According to DFT (r2SCAN), Sr2CaGa (I-4, tetragonal) has a net moment per formula unit of 0.50 μB.
According to DFT (PBEsol), Ag2ZnSnTe3Se (Cm) has a M_tot of 0.00 μB per formula unit.
According to r2SCAN+U, Ca3Co3Fe2O12 (Ia-3d, cubic) has a net magnetic moment per f.u. of 5.0 μ_B.
At the DFT (r2SCAN) level, RuHg3 (Pm-3m, cubic) (remark: the magnetic order is undecided) shows a total spin moment of 0.00 μB per formula unit.